First-principles data

Task: estimate the DFT (r2SCAN) result for Y6Ru2In (space group No. 71).
Answer: small-sphere absorption in water over the 400–700 nm range 16 μm²/μm³ and small-sphere absorption in water over the 700–1350 nm range 4.8 μm²/μm³

Task: estimate the DFT (r2SCAN) result for Ba2Ag4Zn3Al (space group No. 115).
Answer: small-sphere absorption in water over the 400–700 nm range 23 μm²/μm³ and small-sphere absorption in water over the 700–1350 nm range 4.1 μm²/μm³

Q: What does DFT (r2SCAN) give for Ti2AlN (space group R3m)?
A: The small-sphere absorption in water over the 400–700 nm range is 14 μm²/μm³ and the small-sphere absorption in water over the 700–1350 nm range is 5.4 μm²/μm³.

Task: estimate the DFT (r2SCAN) result for Zr6As2S (space group C2/m).
Answer: small-sphere absorption in water over the 400–700 nm range 15 μm²/μm³ and small-sphere absorption in water over the 700–1350 nm range 5.2 μm²/μm³